Calculated properties

r2SCAN+U, for one domain at 0 K predicts that PbBiFeTiO$_{6}$ in R3 has a size of the longitudinal piezoelectric coefficient d along c of 24.1 pC/N.